At the r2SCAN level, Sr2Ca2Ni3C5 [C2/m] shows a resistivity times mean free path along worst axis of 250 ×10⁻¹⁶ Ω m².